DFT results

| Crystal | Space group | Case | Functional | Remark | Result |
|---|---|---|---|---|---|
| La3Bi2S | Immm | - | PET-OMAD-S (machine-learned potential) | - | incompressibility 55 GPa |
| B-type scandia | - | electron carriers | r²SCAN + SOC | - | Seebeck coefficient at 300 K and a carrier concentration of 1e+18 cm⁻³ -621 uV/K; Seebeck coefficient at 300 K and a carrier concentration of 1e+19 cm⁻³ -424 uV/K; Seebeck coefficient at 300 K and a carrier concentration of 1e+20 cm⁻³ -238 uV/K; Seebeck coefficient at 300 K and a carrier concentration of 1e+21 cm⁻³ -106 uV/K |
| BaLaAgTe2S | Cmcm | holes | r²SCAN + SOC | - | Seebeck coefficient at 300 K and a carrier concentration of 1e+18 cm⁻³ 504 uV/K; Seebeck coefficient at 300 K and a carrier concentration of 1e+19 cm⁻³ 313 uV/K; Seebeck coefficient at 300 K and a carrier concentration of 1e+20 cm⁻³ 150 uV/K; Seebeck coefficient at 300 K and a carrier concentration of 1e+21 cm⁻³ 44 uV/K |
| SnGeZnOx glass (Sn:Ge:Zn = 50:30:20) | - | - | r²SCAN+rVV10 | a learned potential made the glass | c_v (harmonic, 100 K) 0.177 J/(g K); c_v (harmonic, 150 K) 0.264 J/(g K); c_v (harmonic, 200 K) 0.331 J/(g K); c_v (harmonic, 250 K) 0.383 J/(g K); c_v (harmonic, 300 K) 0.422 J/(g K); c_v (harmonic, 400 K) 0.472 J/(g K) |
| MAX-phase Ti2AlN | - | (10-10) surface plane | RPBE | - | H adsorption energy (RPBE) -0.649 eV |
| BaPt2Sb2 | C2/m | - | r²SCAN | - | real relative permittivity (n² − k²) at 633 nm -2.3; imaginary relative permittivity (2nk) at 633 nm 11 |
| K3TaSeTe3 | R3m | uniaxial [1-100] strain of +2.4%, laterally clamped | HSE06 | - | average distance from each atom to its closest neighbor 2.821 angstrom; shortest K–neighbor distance in the first coordination shell 3.307 angstrom; longest K–neighbour distance in the first coordination sphere 3.683 angstrom |
| ordered Y3GeSe1.5S0.5 | C2/m | - | r²SCAN | - | CIE L* 63; redness (a*) 0.00; b* (CIELAB color) 3; colour coordinate C* (CIELAB) 3 |
| Ti6Ga2As | P-62m | - | r²SCAN | - | C11 240 GPa; C12 81.2 GPa; C13 96.0 GPa; C33 193 GPa; C44 90.7 GPa |
| Ba2LaZrO6 | C2/m | neutral O vacancy (3-fold site), vs. pure elements, 30 atoms/cell | r²SCAN | - | formation enthalpy -0.34 eV |
| KScO2 | R-3m | - | r²SCAN | - | electron density-of-states effective mass 1.9 mₑ; effective density of states at the conduction band edge at 300 K 6.4e+19 cm^-3; splitting between the lowest and second-lowest conduction bands 2.05 eV; valence-band hole effective mass 1.6 mₑ; DOS effective mass m*_DOS (holes) 3.5 mₑ; 300 K effective density of valence-band states N_V 1.6e+20 cm^-3 |
| ZrCuSiAs-type SmMnAsO | - | - | r²SCAN | - | lattice mismatch strain on Fe(001) (best symmetry-preserving match) 0.7 %; area of the smallest cell lattice-matched to iron (001) to within 2% 16 Å²; epitaxial strain on Fe(001) (best simple symmetry-preserving lattice match) 0.7 %; strain ε at the optimal simple lattice match with Fe(001) 0.7 % |
| YPt4In4 | P63/mmc | - | r²SCAN | without LO-TO splitting | top zone-centre optical mode 178 1/cm |
| Pd2AuGe4 | R-3m | - | r²SCAN | - | calculated band-gap energy (incl. SOC) 0.00 eV |
| double perovskite Cs2NaHoCl6 | - | - | r²SCAN+rVV10 and r²SCAN | - | centre wavenumber of the strongest Raman band 128 1/cm; Tr(ε_∞)/3 2.71 |
| SiSrAlOx glass (Si:Sr:Al = 50:27:23) | - | - | r²SCAN+rVV10 | a learned potential made the glass | c_v (harmonic, 100 K) 0.250 J/(g K); c_v (harmonic, 150 K) 0.370 J/(g K); c_v (harmonic, 200 K) 0.467 J/(g K); c_v (harmonic, 250 K) 0.547 J/(g K); c_v (harmonic, 300 K) 0.612 J/(g K); c_v (harmonic, 400 K) 0.707 J/(g K) |